Crystal  Space group  Case  Functional  Remark  Result
MnFeAl  P63/mmc  j: 0.52, double counting: fixed, bands: r2scan, kelvin: 600  r²SCAN+DMFT at 600 K with J = 0.52 eV and a fixed double counting  -  minimum of the magnetic-ion character at the VBM and at the CBM (DMFT, 0 if gapless or if the gap is set by a wide band) 0.00 %
Mg2NiRh5Si2  #127  double counting: fixed, bands: r2scan, kelvin: 600  r²SCAN+DMFT at 600 K with a fixed double counting  -  minimum of the magnetic-ion character at the VBM and at the CBM (DMFT, 0 if gapless or if the gap is set by a wide band) 0.00 %
Co11Ni2Pd3  #221  double counting: fixed, bands: pbesol, kelvin: 600  PBEsol+DMFT at 600 K with a fixed double counting  -  minimum of the magnetic-ion character at the VBM and at the CBM (DMFT, 0 if gapless or if the gap is set by a wide band) 0.00 %; DMFT average long-lived local moment per Co atom 1.52 Bohr magnetons
Mn3Pd  #194  double counting: fixed, kelvin: 600  PBEsol+DMFT at 600 K with a fixed double counting  -  minimum of the magnetic-ion character at the VBM and at the CBM (DMFT, 0 if gapless or if the gap is set by a wide band) 0.00 %; DMFT average long-lived local moment per Mn atom 3.70 Bohr magnetons
NbMoMnB2  #127  double counting: fixed, kelvin: 600  PBEsol+DMFT at 600 K with a fixed double counting  -  minimum of the magnetic-ion character at the VBM and at the CBM (DMFT, 0 if gapless or if the gap is set by a wide band) 0.00 %
Fe5Co4  I4/mmm  -  PBEsol+DMFT at 600 K with a fixed double counting  -  minimum of the magnetic-ion character at the VBM and at the CBM (DMFT, 0 if gapless or if the gap is set by a wide band) 0.00 %
ThFe2SiC  #63  double counting: fixed, bands: pbesol, kelvin: 600  PBEsol+DMFT at 600 K with a fixed double counting  -  minimum of the magnetic-ion character at the VBM and at the CBM (DMFT, 0 if gapless or if the gap is set by a wide band) 0.00 %
SrTiSi4N7  #186  u: 4.4, double counting: following, bands: pbesol, kelvin: 600  PBEsol+DMFT at 600 K with U = 4.4 eV  -  minimum of the magnetic-ion character at the VBM and at the CBM (DMFT, 0 if gapless or if the gap is set by a wide band) 80 %
1T-CoSe2  -  double counting: fixed, kelvin: 600  PBEsol+DMFT at 600 K with a fixed double counting  -  minimum of the magnetic-ion character at the VBM and at the CBM (DMFT, 0 if gapless or if the gap is set by a wide band) 0.00 %
TiVAs2  #164  double counting: fixed, bands: pbesol, kelvin: 600  PBEsol+DMFT at 600 K with a fixed double counting  -  minimum of the magnetic-ion character at the VBM and at the CBM (DMFT, 0 if gapless or if the gap is set by a wide band) 0.00 %
FeCo14Ga  #65  -  r²SCAN+DMFT at 600 K with a fixed double counting  -  minimum of the magnetic-ion character at the VBM and at the CBM (DMFT, 0 if gapless or if the gap is set by a wide band) 0.00 %; DMFT average long-lived local moment per Fe atom 2.39 Bohr magnetons
NdCu3Fe4O12  Im-3  double counting: fixed, kelvin: 600  PBEsol+DMFT at 600 K with a fixed double counting  4f levels left out  minimum of the magnetic-ion character at the VBM and at the CBM (DMFT, 0 if gapless or if the gap is set by a wide band) 0.00 %
NiPd3Cu2  #164  double counting: fixed, bands: pbesol, kelvin: 600  PBEsol+DMFT at 600 K with a fixed double counting  -  minimum of the magnetic-ion character at the VBM and at the CBM (DMFT, 0 if gapless or if the gap is set by a wide band) 0.00 %
Mn2GaC MAX phase  P63/mmc  double counting: fixed, bands: r2scan, kelvin: 600  r²SCAN+DMFT at 600 K with a fixed double counting  -  minimum of the magnetic-ion character at the VBM and at the CBM (DMFT, 0 if gapless or if the gap is set by a wide band) 0.00 %
Ba2LaNb5O15  #127  -  PBEsol+DMFT at 600 K  -  minimum of the magnetic-ion character at the VBM and at the CBM (DMFT, 0 if gapless or if the gap is set by a wide band) 0.00 %
Sr5Mn2N6  C2/c  double counting: following, bands: r2scan, kelvin: 600  r²SCAN+DMFT at 600 K  -  minimum of the magnetic-ion character at the VBM and at the CBM (DMFT, 0 if gapless or if the gap is set by a wide band) 0.00 %
Ti6N5  #12  -  r²SCAN+DMFT at 600 K  -  minimum of the magnetic-ion character at the VBM and at the CBM (DMFT, 0 if gapless or if the gap is set by a wide band) 0.00 %
TcMn2C  #62  double counting: fixed, bands: pbesol, kelvin: 600  PBEsol+DMFT at 600 K with a fixed double counting  -  minimum of the magnetic-ion character at the VBM and at the CBM (DMFT, 0 if gapless or if the gap is set by a wide band) 0.00 %
MnB2  R-3m  double counting: fixed, bands: r2scan, kelvin: 600  r²SCAN+DMFT at 600 K with a fixed double counting  -  minimum of the magnetic-ion character at the VBM and at the CBM (DMFT, 0 if gapless or if the gap is set by a wide band) 0.00 %
VWC  #156  double counting: fixed, bands: r2scan, kelvin: 600  r²SCAN+DMFT at 600 K with a fixed double counting  -  minimum of the magnetic-ion character at the VBM and at the CBM (DMFT, 0 if gapless or if the gap is set by a wide band) 0.00 %
Fe6Ga  #166  -  r²SCAN+DMFT at 600 K with a fixed double counting  -  minimum of the magnetic-ion character at the VBM and at the CBM (DMFT, 0 if gapless or if the gap is set by a wide band) 0.00 %; DMFT average long-lived local moment per Fe atom 1.67 Bohr magnetons
Ni8GaAl  R-3m  double counting: fixed, kelvin: 600  r²SCAN+DMFT at 600 K with a fixed double counting  -  minimum of the magnetic-ion character at the VBM and at the CBM (DMFT, 0 if gapless or if the gap is set by a wide band) 0.00 %
Ruddlesden-Popper Sr3Mo2O7  #139  double counting: following, kelvin: 600  r²SCAN+DMFT at 600 K  -  minimum of the magnetic-ion character at the VBM and at the CBM (DMFT, 0 if gapless or if the gap is set by a wide band) 0.00 %
Fe2Co2Ge  R-3m  -  PBEsol+DMFT at 600 K with a fixed double counting  -  minimum of the magnetic-ion character at the VBM and at the CBM (DMFT, 0 if gapless or if the gap is set by a wide band) 0.00 %